Computed values

According to r²SCAN+rVV10, MgTi$_2$O$_2$(PO$_4$)$_2$ (P2$_1$/c) has a net moment of 0.00 μB/formula unit.
At the DFT (r2SCAN) level, Ni4Pd6Te (P4/mmm) (remark: the magnetic order is undecided) shows a total spin moment of 4.34 μB per formula unit.
At the optB86b-vdW level, Ga$_3$Te$_2$S (Cm) shows a total spin moment of 0.00 μB/formula unit.
At the hybrid DFT (HSE06) level, MnSn$_3$O$_8$ (R$\bar{3}$m) (remark: another spin order may be lower) shows a net magnetic moment of 3.0 μB/formula unit.
At the DFT (r2SCAN) level, WRh$_7$ (Fm$\bar{3}$m) shows a total magnetic moment of 0.00 μB per formula unit.
At the hybrid DFT (HSE06) level, inverse Heusler Mn$_2$CoAl (remark: doubtful) shows a magnetic moment of 1.99 μB/formula unit.
At the PBE+U level, Mg$_2$Ni$_2$OF$_6$ (Fd$\bar{3}$m) shows a net magnetic moment of 0.00 μB per formula unit.
According to hybrid DFT (HSE06), orthorhombic O2PbPt (Imma) has a total magnetic moment of 0.00 μB/formula unit.